With r2SCAN+U, we obtain for monoclinic BaMnNpO₅ [No. 15] a heat of formation of -2.88 eV per atom.
Calculations on tetragonal HfZr₄Zn₅ [No. 123] with PET-OMat-S (machine-learned potential) yield an elastic stiffness constant C44 of 67.55 GPa, a νH of 0.337, a vL (polycrystal) of 4.503 km s⁻¹, a speed of sound (shear waves, polycrystal) of 2.234 km s⁻¹ and a ΘD (elastic) of 282.3 K.
Calculations on Cs2SbBr6Cl [Fm-3m] with r2SCAN+rVV10 yield a hull distance of 80 meV per atom, an atomization energy per atom of 2.63 eV per atom, a volumetric mass density of 4.17 g cm⁻³ and an energy of formation including the spin-orbit interaction of -1.172 eV per atom.
With HSE06, we obtain for CePaC2 [R-3m] a heat of formation of -0.41 eV per atom.
With r2SCAN, we obtain for orthorhombic Sc₃Cu₂Zn₉ [No. 71] a heat of formation of -0.30 eV per atom.
Calculations on the (110) face of tetragonal SrCa₂O₃ [No. 139] with r2SCAN yield a surface ionization energy of 3.85 eV.
Calculations on tetragonal SrMnGa₂Ge [No. 123] with r2SCAN yield a θCW of -853 K.
Calculations on tetragonal TmNi₄As₂ [No. 136] with r2SCAN yield a heat of formation of -0.66 eV per atom.
With r2SCAN, we obtain for rhombohedral Co₂Sn₃S₃ [No. 148] a calculated direct gap Eg,dir with spin-orbit coupling included of 0.76 eV.
With r2SCAN, we obtain for rhombohedral CsK₂SbF₆ [No. 146] a Cs 5p orbital occupancy per atom of 5.9, a barycentre of the filled part of the Cs 5p band referenced to the valence band edge Ev of -6.69 eV, a K 3p orbital occupancy per atom of 6.0, a barycentre of the filled part of the K 3p band referenced to the valence band edge Ev of -11.50 eV, a Sb 5s orbital occupancy per atom of 1.6 and a barycentre of the filled part of the Sb 5s band referenced to the valence band edge Ev of -5.41 eV.
Calculations on a-Sn₀.₇₉Si₀.₂₁O₂ with r2SCAN+rVV10 (remark: a learned potential made the glass) yield a specific mass of 5.69 g cm⁻³.
With r2SCAN, we obtain for orthorhombic Y₂NiSi₃ [No. 69] a heat of formation of -0.91 eV per atom.
Calculations on cubic ZrNi₄Sb [No. 216] with r2SCAN yield a modulus of rigidity of 59.5 GPa, a modulus of elasticity of 161 GPa, a Poisson's ratio of 0.35, a volumetric mass density of 9.12 g cm⁻³, a bulk modulus B of 178 GPa and a universal anisotropy index A^U of 0.49.
With r2SCAN, we obtain for trigonal MgRh₃Ga₂ [No. 164] a heat of formation of -0.78 eV per atom.
With r2SCAN, we obtain for chalcopyrite ZnSnN2 [I-42d] a distance between the nearest zinc and nitrogen atoms of 2.05 Å and a distance between the nearest tin and nitrogen atoms of 2.07 Å.
With HSE06 + SOC, we obtain for holes in In2GeTe4 [I-4] a Seebeck coefficient at 600 K and a carrier concentration of 1e+18 cm⁻³ of 688 uV/K, a Seebeck coefficient at 600 K and a carrier concentration of 1e+19 cm⁻³ of 491 uV/K, a Seebeck coefficient at 600 K and a carrier concentration of 1e+20 cm⁻³ of 295 uV/K and a Seebeck coefficient at 600 K and a carrier concentration of 1e+21 cm⁻³ of 106 uV/K.
Calculations on trigonal Rb₃AgPb₂F₉ [No. 164] with r2SCAN yield a main component Vzz of the EFG tensor at Ag of 0.24 ×10²¹ V/m², an electric field gradient asymmetry η at the silver nucleus of 0.00, a main component Vzz of the EFG tensor at Pb of -1.22 ×10²¹ V/m² and an electric field gradient asymmetry η at the lead nucleus of 0.00.
With HSE06, we obtain for cubic ZrTiMoCu [No. 216] a density of electronic states g(E) within roughly 0.2 eV on either side of the Fermi level of 0.632 states/eV per atom and a Fermi velocity averaged over the Fermi surface of 4.041 10⁵ m/s.
With PET-OMat-S (machine-learned potential), we obtain for trigonal Na₂TiCl₆ [No. 164] (remark: doubtful: it relaxed to a cell whose proportions differ from the given one's by over 8%) a lowest q = 0 optical phonon frequency ν_opt (minus sign if imaginary) of -66.18 cm⁻¹.
Calculations on CaRh3O4 [Pm-3n] with r2SCAN yield an imaginary part of the interband dielectric function at 3 eV of 7.5 and an imaginary part of the interband dielectric function at 5 eV of 4.9.
Calculations on a Mg vacancy defect in trigonal CaMg₂N₂ [No. 164] with r2SCAN with HSE06 band edges yield a ZPL (e⁻ capture at q = -1) of 2.15 eV, a dFC (electron capture, initial charge state -1) of 0.59 eV, an average phonon energy ⟨ħω⟩ for electron trapping at a defect of charge -1 of 53 meV, a Huang–Rhys factor (lower bound) for electron capture in the -1 charge state of 11.1, a classical nonradiative multiphonon (NMP) barrier for electron capture in charge state -1 of 1.04 eV and a luminescence peak if a centre of charge -1 captures an electron radiatively of 1.57 eV.
Calculations on tetragonal Ag₂ZnGeTe₄ [No. 121] with r2SCAN+rVV10 yield a calculated energy gap including spin-orbit interaction of 0.00 eV.
With r2SCAN, we obtain for Cs3Tl(SO4)2 [P-3m1] a me* (DOS) of 0.60 m₀, a CB effective density of states at 300 K of 1.2e+19 cm^-3, an energy separation between the two lowest conduction bands of 0.53 eV, a mh* of 5.7 m₀, a valence-band density-of-states effective mass of 7.1 m₀ and a valence band effective density of states Nv at 300 K of 4.7e+20 cm^-3.
Calculations on rhombohedral RbGaAl₂Cl₈ [No. 148] with r2SCAN+rVV10 yield a heat of formation of -1.80 eV per atom.